Calculated properties

When MgSO₄·5H₂O (P1̄, #2) is calculated with r2SCAN+rVV10 shifted to the HSE06 gap, the index of refraction at 589 nm along a principal axis tilted 55° from b is 1.50, the refractive index at 33° from [001] at a wavelength of 589 nm is 1.51 and the RI at 589 nm (vibration direction 33° from a) is 1.53.

We ran r2SCAN+rVV10 shifted to the HSE06 gap on Fr2USe4 (I4/mmm) and found that its RI at 589 nm (polarization ⊥ c) is 1.89 and its refractive index along the c axis at 589 nm is 2.51.